Calculated properties

Task: estimate the DFT-r2SCAN result for Zn5AuY2 (Cmcm).
Answer: volume-specific absorption cross-section σ_abs/V of a small sphere in H₂O (400–700 nm) 25 μm²/μm³ and volume-specific absorption cross-section σ_abs/V of a small sphere in H₂O (700–1350 nm) 3.5 μm²/μm³